Calculated properties

## orthorhombic In₃LaY in Cmcm
r2SCAN results
m(Y): 0.16 Bohr magnetons

## ScFe4Ga8 in I4/mmm
r2SCAN results
m(Sc): -0.12 Bohr magnetons
m(Fe): 2.27 Bohr magnetons

## LiCa2CoN2 in P42/mnm
r2SCAN results
m(Co): 1.57 Bohr magnetons
m(N): 0.13 Bohr magnetons

## trigonal CeCl₆KPb in P3̄1c
r²SCAN+U results
m(Ce): 0.99 Bohr magnetons